{"formula": "Ru0.067Ga0.933As", "sg": "F-43m", "case": "random-alloy phase", "xc": "r2SCAN", "energy of formation [eV per atom]": -0.39}
{"formula": "GaVO4", "sg": "Cc", "xc": "r2SCAN", "energy of formation [eV per atom]": -2.30}
{"formula": "Co2Zn2Al", "sg": "I4/mmm", "xc": "r2SCAN+rVV10", "energy of formation [eV per atom]": -0.18}
{"formula": "FrZnAmSe3", "sg": "Cmcm", "xc": "r2SCAN+rVV10", "energy of formation [eV per atom]": -1.45}
{"formula": "Ca3Au3In", "sg": "Pnma", "xc": "r2SCAN", "energy of formation [eV per atom]": -0.82}
{"formula": "PdAu6In", "sg": "P-6m2", "xc": "r2SCAN", "energy of formation [eV per atom]": -0.12}
{"formula": "Hg4SSeTe2", "sg": "P1", "xc": "r2SCAN", "remark": "doubtful", "energy of formation [eV per atom]": -0.19}
{"formula": "Nb2Fe7", "sg": "Fmmm", "xc": "r2SCAN", "remark": "doubtful: it includes the strain energy of another functional's geometry", "energy of formation [eV per atom]": 0.03}